Computed values

compound  space group  case  functional  density of states within about 0.4 eV of the Fermi level [states/eV per atom]  spin polarisation near the Fermi level [%]  largest spin moment on one atom [μB]
GaInMo2O8  No. 44  at 2.5 GPa  LAK  0.203  92.34  1.279